| Compound | Space group | Case | Method | AMSET-calculated electron mobility μe at 600 K [cm²/Vs] | AMSET electron mobility along the second-best axis at 600 K [cm²/Vs] | Fraction of electron scattering due to polar phonons in the pure crystal at 600 K [%] | Intrinsic electron–polar-phonon scattering rate at 600 K [per ps] | μe (n = 10¹⁹ cm⁻³, 600 K, AMSET) [cm²/Vs] | σ (AMSET, ne = 10¹⁹ cm⁻³, T = 600 K) [S/cm] |
|---|---|---|---|---|---|---|---|---|---|
| Ag2CdSiS4 | Pc | temperature: 600, bands: hse06, carriers: electrons, doping: 19 | AMSET without the carriers' screening of phonons (r2SCAN's bands fitted to HSE06's, with spin-orbit coupling) | 57 | 55 | 93 | 115.8 | 47 | 75 |